Simulation summary

I4/mmm Pt2Si(112) on R-3c LaCuO3(01-12)
functional: r2SCAN+rVV10
work of separation: 2.84 J/m²
shortest distance across: 1.63 Å
contact potential: -1.08 eV

bcc Ta(110) on an orthorhombic Hf₃AlN(001) substrate
functional: r2SCAN+rVV10
work of separation: 3.84 J/m²
shortest distance across: 2.62 Å
contact potential: 0.965 eV

MgSiN₂(100)/CuAu(101) interface
functional: r2SCAN+rVV10
remark: this method failed its lab check
work of separation: 1.58 J/m²
work of adhesion (at most twice the metal's surface energy): 1.58 J/m²
contact angle: 83 degrees

WC-type MoP(101̄0) on a hexagonal AlN(101̄0) substrate
functional: r2SCAN+rVV10
remark: this method failed a lab check: work of separation
work of separation: 1.70 J/m²